{"formula": "rhombohedral Bi3O6Sm", "sg": "R3, No. 146", "xc": "r2SCAN", "remark": "4f moments left out", "net moment [μB per formula unit]": 0.00}
{"formula": "TmPt2", "sg": "Fd-3m", "xc": "LAK", "remark": "4f moments left out", "net moment [μB per formula unit]": 0.00}